Simulation summary

According to r²SCAN, Pd3Au2Al2 in C2/m has an interband contribution to ε2 at 0.5 eV of 64, an interband contribution to ε2 at 0.75 eV of 36, an interband contribution to ε2 at 1 eV of 24, an interband contribution to ε2 at 1.25 eV of 19, an interband contribution to ε2 at 1.5 eV of 15 and an interband contribution to ε2 at 2 eV of 12.

At the r²SCAN level, YPtZnGe2 in I-4m2 shows an EFG Vzz (Y) of 0.37 ×10²¹ V/m², an EFG asymmetry parameter η at the Y site of 0.00, an EFG Vzz (Zn) of -0.97 ×10²¹ V/m², an EFG asymmetry parameter η at the Zn site of 0.00, a magnitude of the Zn quadrupole coupling constant of 2.85 MHz and a highest Zn NQR frequency of 0.854 MHz.

According to r2SCAN+rVV10, Cs3In2Br9 in P6_3/mmc (remark: without LO-TO splitting) has a highest-frequency Γ mode without LO–TO splitting of 215 cm^-1.

At the r²SCAN level, Mn2C in Pnnm shows a μ0M of 1.95 T and a degree of spin polarisation at the Fermi energy of -13 %.

At the HSE06 level, Rb6CdF8 in Fm-3m shows a theoretical VBM–CBM gap of 6.47 eV.

At the r²SCAN level, HoFe2Ge2 (101) in I4/mmm (outermost layer half a plane of Ho, subsurface Fe) shows an azimuthally averaged tensile surface stress of -0.1 N/m.

According to r2SCAN shifted to the HSE06 gap, AcB3O6 in Ibam has a na(589 nm) of 1.68, a nb(589 nm) of 1.72 and a refractive index along the c axis at 589 nm of 1.72.

According to HSE06, Ag3Sc(PO4)2 in C2/m has a theoretical VBM–CBM gap of 3.31 eV.